Calculated properties

When intermetallic ZrPt₉Al₂ (space group P4/mmm, #123) is calculated with r2SCAN, the average imaginary part of the interband relative permittivity (800–2500 nm) is 28.
When SrPd2P4 (space group Fddd) is calculated with r2SCAN, the average imaginary part of the interband relative permittivity (800–2500 nm) is 17.